formula; space group; method; result
Hf2Ta5Ge2C6; P-3m1, No. 164; r2SCAN+rVV10; "unit-cell volume 189.6 Å³; number of atoms in the cell 15; volume per atom 12.64 Å³"
Rb2CuSbCl6; P-3m1, No. 164; PET-OMat-S (machine-learned potential); "unit-cell volume 295.4 Å³; number of formula units Z 1; volume per atom 29.54 Å³"
AlBiSe; P21/m, No. 11; HSE06+D3; unit-cell volume (Z = 2) 182.4 Å³
MgNiP2O7; P1, No. 1; r2SCAN+U; "unit-cell volume (Z = 3) 351.1 Å³; volume per atom 10.64 Å³"
MgHgSi2Sb4; I-4, No. 82; DFT (LDA); "unit-cell volume 466.7 Å³; number of formula units Z 2"
ScMo2Zn5C2; R-3m, No. 166; r2SCAN+rVV10; "unit-cell volume (hexagonal axes) 412.8 Å³; number of atoms in the cell 30"
CsVBr3; P63/mmc, No. 194; r2SCAN+U+rVV10; unit-cell volume (Z = 2) 310.0 Å³
CoHPO4·H2O; R-3, No. 148; r2SCAN+U; unit-cell volume (hexagonal axes, Z = 18) 1692 Å³
CsBiF4; P21/c, No. 14; rev-vdW-DF2; unit-cell volume (Z = 4) 434.9 Å³
wurtzite HgS; -; DFT-r2SCAN; "unit-cell volume (4 atoms) 104.8 Å³; volume per atom 26.20 Å³"
SrZnOTe; P63mc, No. 186; DFT-r2SCAN; "unit-cell volume (Z = 2) 187.7 Å³; volume per atom 23.46 Å³"
NbRhCo4; F-43m, No. 216; PET-OMat-S (machine-learned potential); "unit-cell volume (24 atoms) 298.3 Å³; volume per atom 12.43 Å³"
cubic perovskite BaZrO3; -; DFT-PBEsol; "unit-cell volume (Z = 1) 74.57 Å³; volume per atom 14.91 Å³"
In3Sb4Se3; P-3m1, No. 164; DFT-r2SCAN; "unit-cell volume (20 atoms) 675.0 Å³; volume per atom 33.75 Å³"
PdBr4; P2/c; rev-vdW-DF2; "unit-cell volume 267.1 Å³; number of formula units Z 2"
PbSn5Se6; C2/m; PET-OMat-S (machine-learned potential); "unit-cell volume 676.0 Å³; number of formula units Z 2"